crystal; space group; system; theory; average isomer shift relative to the SmPd3 source [mm/s]
Gd3MgPdCd2Ga2; Amm2, No. 38; Mössbauer hyperfine parameters of 155Gd; DFT (r2SCAN); 0.39